DFT results

When the amorphous Si0.9B0.1O1.95/InAs heterojunction is calculated with r2SCAN with hybrid band edges (remark: a learned potential made the glass; this method failed its lab check), the CBO (barrier for electrons) is 5.255 eV and the VBO (barrier for holes) is 4.529 eV.